Computed values

Hf₂Ta₄Rh₇GeSb₅Te (P1, #1) was studied in r2SCAN meta-GGA, where its unit cell volume (20 atoms) equals 406.2 Å³.
Within DFT (PBEsol), CuAuV₂O₆ (R3, #146) (remark: doubtful: it relaxed to a cell whose proportions differ from the given one's by over 8%) is found to have a cell volume V (hexagonal axes) of 323.8 Å³, a number of formula units Z of 3 and a volume per atom of 10.79 Å³.
CuAl₆ (R-3, #148) was studied in PET-OMat-S (machine-learned potential), where its conventional cell volume (hexagonal axes, Z = 3) equals 328.2 Å³.
MnSbPoO₆ (Cc, #9) was studied in r²SCAN+U, where its cell volume V equals 452.2 Å³, its number of formula units Z equals 4 and its volume per atom equals 12.56 Å³.
SrAgO2 (C2/m) was studied in DFT (PBEsol), where its cell volume (Z = 4) equals 242.8 Å³.
alpha-Ti (P6₃/mmc, #194) was studied in DFT (PBEsol), where its unit cell volume (2 atoms) equals 33.25 Å³ and its volume per atom equals 16.62 Å³.
Within MACE-MPA-0 (machine-learned potential), SrPdCdGa2 (P4/nmm) is found to have a unit cell volume of 226.4 Å³, a number of atoms in the cell of 10 and a volume per atom of 22.64 Å³.
HoIr2 (Fd-3m) was studied in DFT (PBEsol), where its volume of the conventional unit cell equals 416.4 Å³, its number of atoms in the cell equals 24 and its volume per atom equals 17.35 Å³.